DFT results

At the HSE06+D3 level, a two-dimensional structure of monoclinic Hf5 S5 Se3 Te2 (Cm, #8) (N = 2 layers) shows a cleavage energy of 0.2 J/m². At the vdW-DF2 level, a sheet of Li2PdBr6 (P-31m) (1 layer) shows a cleavage energy of 0.2 J/m².